Computed values

LaAgZnF6 [P42nm] was studied in DFT (r2SCAN), where its gap slope with pressure equals -27.0 meV/GPa, its calculated gap slope with log volume equals 1.95 eV, its calculated least direct gap slope with log volume equals 2.05 eV and its hydrostatic bulk modulus equals 72.0 GPa. Within DFT (r2SCAN), γ′-V2O5 is found to have a gap slope with pressure of -17.9 meV/GPa, a calculated gap slope with log volume of 0.36 eV, a calculated least direct gap slope with log volume of -0.13 eV and a hydrostatic bulk modulus of 20.2 GPa. Experiment gives V2O5 (Pmmn) a bulk modulus of 50 GPa. Within r2SCAN+rVV10, Ba4Bi2S [I4/mmm] is found to have a gap slope with pressure of -36.6 meV/GPa, a calculated gap slope with log volume of 1.10 eV and a hydrostatic bulk modulus of 30.0 GPa. C12H9BrClN3O3 [No. 9] was studied in r2SCAN+rVV10, where its gap slope with pressure equals -107 meV/GPa, its calculated gap slope with log volume equals 1.50 eV, its calculated least direct gap slope with log volume equals 1.50 eV and its hydrostatic bulk modulus equals 14.0 GPa.